Calculated properties

formula, space group, method, result
YScCSe, P63mc, PET-MAD-S 1.6 (machine-learned potential), unit cell volume (Z = 2) 146.8 Å³
Sr3Y2P4, C2/c, r²SCAN, cell volume V (Z = 4) 1112 Å³; volume per atom 30.89 Å³
VTaC2, P4/mmm, GGA-PBEsol, unit cell volume 40.09 Å³; number of formula units Z 1; volume per atom 10.02 Å³
w-BN, -, r²SCAN, volume of the conventional unit cell 23.65 Å³; number of formula units Z 2
graphite (C), P63/mmc, r²SCAN, unit cell volume 36.88 Å³; number of atoms in the cell 4
MgZnIn4O8, F-43m, SevenNet-0 (machine-learned potential), unit cell volume 743.3 Å³; number of formula units Z 4
Ta3Sb, P4/nmm, r²SCAN, unit cell volume (8 atoms) 164.3 Å³; volume per atom 20.54 Å³
CsAgI2, P4/nmm, HSE, volume of the conventional unit cell 353.9 Å³; number of atoms in the cell 8
NbTa2CN2, P-6m2, GGA-PBEsol, conventional cell volume 65.07 Å³; number of atoms in the cell 6
Ti2Cu3Ga, P4/mmm, r²SCAN, unit cell volume 83.50 Å³; number of atoms in the cell 6
Ba2MoF8, C2/m, r2SCAN+U, unit-cell volume (22 atoms) 402.4 Å³
MgZnS2, P3m1, HSE, unit cell volume 85.20 Å³; number of formula units Z 1
La4SiPS2, P2/m, r2SCAN+rVV10, unit cell volume 218.3 Å³; number of atoms in the cell 8
TlInS, P3m1, SCAN+rVV10, unit-cell volume (3 atoms) 81.53 Å³
BaSrCl2Br2, P4mm, PET-OMAD-S (machine-learned potential), volume of the conventional unit cell (6 atoms) 192.4 Å³
ZrSi3Ge4, P3m1, GGA-PBEsol, cell volume (Z = 2) 365.1 Å³
HfTiMnAu, P4mm, GGA-PBEsol, volume of the unit cell 63.16 Å³; number of formula units Z 1
Cu2S, Fm-3m, MS2, volume of the unit cell 168.2 Å³; number of formula units Z 4; volume per atom 14.02 Å³
V5As2Se2, C2/m, r²SCAN, volume of the unit cell (Z = 2) 299.0 Å³; volume per atom 16.61 Å³
InAlCl6, C2, PET-MAD-S 1.6+D3(BJ) (machine-learned potential), conventional cell volume (16 atoms) 388.4 Å³
CsNi2As2, I4/mmm, r2SCAN+rVV10, conventional cell volume 223.0 Å³; number of formula units Z 2
MgBe2F6, P-31m, GGA-PBEsol, unit cell volume (Z = 1) 76.82 Å³
Ge2Sb2Te5, Cm, r²SCAN, unit cell volume 572.7 Å³; number of formula units Z 2; volume per atom 31.82 Å³
Ta2B, P-3m1, r²SCAN, cell volume V (Z = 1) 43.54 Å³
CuScS2, P-4m2, PET-OMat-S (machine-learned potential), cell volume V (Z = 1) 84.60 Å³
CdZnPb2As4, I-4, r²SCAN, unit cell volume 453.1 Å³; number of atoms in the cell 16
Ba2Ag4SnGe3, Amm2, PET-MAD-S 1.6 (machine-learned potential), cell volume 478.1 Å³; number of atoms in the cell 20
Pt2Ga2Al, P-3m1, r²SCAN, cell volume V (Z = 1) 80.80 Å³; volume per atom 16.16 Å³
Ba2Pt, Cmcm, GGA-PBE, unit cell volume (12 atoms) 493.9 Å³
PbCdSn2Se4, P2/m, HSE, conventional cell volume 213.7 Å³; number of formula units Z 1; volume per atom 26.71 Å³
V2Rh3, Immm, r²SCAN, cell volume 135.4 Å³; number of atoms in the cell 10
CaCu5-type YCu5, P6/mmm, PET-OMAD-S (machine-learned potential), unit cell volume 85.72 Å³; number of atoms in the cell 6